Calculated properties

Formula  Method  Remark  κ$_{tot}$ at 600 K [W/m·K]
amorphous tantalum-niobium-aluminum (59 at.% Ta, 23 at.% Nb and 18 at.% Al)  DFT-r2SCAN  a learned potential made the glass; some cells are partly ordered; this method failed its lab check  10.6